Calculated properties

When Zr4TiIn3 (I4/mmm) is calculated with r²SCAN, the magnetic moment per formula unit is 0.00 μB.

When CdIn2S4 (Fd-3m) is calculated with r²SCAN, the magnetic moment per formula unit is 0.00 μB.

We ran r²SCAN on Zn2PtO4 (Imma) and found that its magnetic moment per formula unit is 0.00 μB.

We ran GGA-PBE on Ta4NbSi2B (Cc) and found that its magnetic moment per formula unit is 0.00 μB.

We ran rev-vdW-DF2 on WMoS4 (Pnma) and found that its magnetic moment per formula unit is 0.00 μB.

We ran r²SCAN on Hf5O9S (Pca2_1) and found that its magnetic moment per formula unit is 0.00 μB.

When PrDyBiO4Cl (P4mm) is calculated with HSE (remark: 4f moments left out), the magnetic moment per formula unit is 0.00 μB.

When GdAg3 (I4/mmm) is calculated with r²SCAN, the magnetic moment per formula unit is 0.00 μB.